{"formula": "SiGe5", "sg": "I-4m2, #119", "xc": "DFT (r2SCAN)", "cell volume V (12 atoms) [Å³]": 267.6, "volume per atom [Å³]": 22.30}
{"formula": "Cu2Zn4Al", "sg": "Cmmm", "xc": "DFT (r2SCAN)", "unit cell volume (Z = 2) [Å³]": 187.7}
{"formula": "Co4Ni3Ag", "sg": "P-4m2", "xc": "DFT (PBEsol)", "cell volume V [Å³]": 89.14, "number of atoms in the cell": 8}
{"formula": "Nb2VAlN2", "sg": "Imm2, #44", "xc": "DFT (r2SCAN)", "unit cell volume (Z = 2) [Å³]": 150.3}
{"formula": "NaAuRe2O8", "sg": "I-4, #82", "xc": "SevenNet-0 (machine-learned potential)", "cell volume V [Å³]": 354.3, "number of atoms in the cell": 24}
{"formula": "CaTl5PbH", "sg": "P4/nmm, #129", "xc": "r²SCAN+rVV10", "unit cell volume [Å³]": 419.2, "number of formula units Z": 2}
{"formula": "ZrSi2O6", "sg": "C2, #5", "xc": "WC", "unit cell volume (Z = 2) [Å³]": 283.5, "volume per atom [Å³]": 15.75}
{"formula": "BaThRu2Si2", "sg": "Pmma, #51", "xc": "DFT (r2SCAN)", "unit-cell volume [Å³]": 279.5, "number of formula units Z": 2, "volume per atom [Å³]": 23.29}